| Formula | Space group | Theory | Magnetic moment [μB/formula unit] |
|---|---|---|---|
| KCoGaF6 | Imma | r2SCAN meta-GGA | 0.00 |
| monoclinic BaSbS$_{3}$ | #14 | vdW-DF-cx | 0.00 |